Simulation summary

## Y$_2$(SeO$_3$)$_3$ (No. 176)
r2SCAN results
m$_e$*: 1.40 m₀